Bi2 K3 Li3 (space group P-6m2, No. 187) was studied in DFT (PBEsol), where its conventional cell volume equals 266.8 Å³ and its number of formula units Z equals 1.
Na2 Se3 Zr1 (space group C2/m, No. 12) was studied in DFT (PBE), where its conventional cell volume (Z = 4) equals 588.5 Å³.
Within DFT (r2SCAN), AgInSn (space group F-43m) is found to have a conventional cell volume (12 atoms) of 295.6 Å³.
Within DFT (PBEsol), In4AlP2Sb3 (space group Imm2) is found to have a conventional cell volume of 590.5 Å³, a number of formula units Z of 2 and a volume per atom of 29.52 Å³.
Ca2 La1 S3 (space group P-3m1, No. 164) was studied in DFT (r2SCAN), where its conventional cell volume equals 143.4 Å³ and its number of formula units Z equals 1.
Ge3 Si2 Sn3 (space group Pmm2, No. 25) was studied in optPBE-vdW, where its conventional cell volume equals 221.6 Å³ and its number of formula units Z equals 1.
Within DFT (PBEsol), SrNiAl2 (space group R-3m) is found to have a conventional cell volume (hexagonal axes) of 256.8 Å³ and a number of formula units Z of 3.
Within DFT (PBE), Cs3 Eu1 I5 (space group I4/mcm, No. 140) is found to have a conventional cell volume (Z = 4) of 2006 Å³.
In2 Ni1 Pd1 (space group C2/m, No. 12) was studied in DFT (r2SCAN), where its conventional cell volume (24 atoms) equals 449.5 Å³.
Within hybrid DFT (HSE06), As1 Cd2 Cs1 Rb1 Sb1 (space group Imm2, No. 44) is found to have a conventional cell volume (24 atoms) of 814.5 Å³.
Within DFT (PBEsol), Pb3Hf2S7 (space group I4/mmm) is found to have a conventional cell volume of 577.4 Å³ and a number of formula units Z of 2.
Ge1 O4 Si1 (space group P2_1/c, No. 14) was studied in DFT (PBE), where its conventional cell volume equals 106.4 Å³ and its number of formula units Z equals 2.